{"compound": "Sr3Au3Si", "space_group": "C2/m", "method": "r2SCAN", "DOS(EF) [per eV per atom]": 0.42}
{"compound": "Ba2MgMoO6", "space_group": "Fm-3m", "system": "electrons", "method": "HSE06 + spin-orbit coupling", "thermopower S with 1e+18 carriers/cm³ at 600 K [μV/K]": -712, "thermopower S with 1e+19 carriers/cm³ at 600 K [μV/K]": -514, "thermopower S with 1e+20 carriers/cm³ at 600 K [μV/K]": -318, "thermopower S with 1e+21 carriers/cm³ at 600 K [μV/K]": -139}
{"compound": "rutile germania", "system": "silicon incorporated on the germanium sublattice neighboring a germanium vacancy (SiGe–VGe)", "method": "PBE0", "remark": "the host may rearrange around Si_Ge–v_Ge(0); Si_Ge–v_Ge can rearrange into a lower defect; v_Ge(0) can rearrange into a lower defect; the host may rearrange around v_Ge(0); v_Ge can rearrange into a lower defect", "complex binding energy ((Si_Ge-V_Ge)× formed from Si_Ge× + V_Ge×, positive means attraction) [eV]": -0.05}
{"compound": "Sr3TaO6", "space_group": "C2/m", "method": "r2SCAN", "magnetic Curie temperature [K]": 101, "magnetic ordering temperature in the mean-field approximation [K]": 166, "paramagnetic Curie temperature θp [K]": 166, "magnon bandwidth [meV]": 308}
{"compound": "ZnPSeS2", "space_group": "C2/m", "system": "electrons", "method": "r2SCAN + spin-orbit coupling", "thermopower S with 1e+18 carriers/cm³ at 900 K [μV/K]": -596, "thermopower S with 1e+19 carriers/cm³ at 900 K [μV/K]": -403, "thermopower S with 1e+20 carriers/cm³ at 900 K [μV/K]": -243, "thermopower S with 1e+21 carriers/cm³ at 900 K [μV/K]": -138}
{"compound": "TiTaB4", "space_group": "P6/mmm", "method": "r2SCAN", "reflectance at a wavelength of 450 nm [%]": 46, "reflectance at a wavelength of 550 nm [%]": 52, "reflectance at a wavelength of 633 nm [%]": 59, "reflectance at a wavelength of 650 nm [%]": 59}
{"compound": "Cs2PuBr6", "space_group": "Fm-3m", "method": "r2SCAN+U", "energy above hull (E_hull) [meV/atom]": 0.0, "crystallographic density Dx [g/cc]": 4.71}
{"compound": "Ca3Mg6SnGeSi3", "space_group": "P4mm", "system": "(001) surface", "method": "r2SCAN", "surface energy γ [J m⁻²]": 0.54}
{"compound": "YbRhGe", "space_group": "Pnma", "method": "r2SCAN", "average volume per atom [Å^3/atom]": 18.4}
{"compound": "BaLaZnRuO6", "space_group": "P1", "method": "r2SCAN", "conduction-band effective mass [m_e]": 4.50}
{"compound": "3C-silicon carbide", "system": "diffusion of silicon-site tin via silicon vacancies, 1- charge state, unpaired electrons: 1", "method": "HSE06", "remark": "The final single points moved r2SCAN's barrier by -0.13 eV, so it depends on the k-points, or on which electronic state a run finds; At the lowest form or the saddle a carrier is only weakly bound, and spreads over much of the supercell", "migration barrier for 3D diffusion [eV]": 4.60, "highest TS energy among impurity hops [eV]": 3.76}
{"compound": "CaMgVF6", "space_group": "P-31c", "method": "r2SCAN+U", "magnetic moment per atom [μB/atom]": 0.33}